Computed values

According to r²SCAN, Ca2MgNi4Al3 in P-4m2 (+0.8% uniaxial strain along [001]) (remark: doubtful) has a density of states within about 0.2 eV of the Fermi level of 0.566 states/eV per atom. At the DFT-LDA level, HfFe2B2 in I4/mmm, #139 shows a net magnetic moment of 0.0 μB per atom. At the GGA-PBEsol level, PtAgF6 in R-3 (+3% uniaxial strain along [1-100]) shows a calculated band gap of 0.0 eV. According to r²SCAN, NbAl12 in Im-3 (remark: metallic, and in good metals electrons carry most of the heat) has a bulk over shear modulus of 3.02, a longitudinal sound speed of 6.17 km/s, a transverse sound speed of 2.95 km/s, a mean sound speed of 3.32 km/s, a Debye temperature of 384 K and a minimum lattice thermal conductivity of 1.0 W/(m K).